Calculated properties

Formula	Symmetry	Functional	abs(ΔE_RPA) vs. the ZrBeSi-type phase [meV/atom]
ZrRhAs	F4̄3m	derived from the RPA on a second structure type (on r2SCAN's orbitals)	201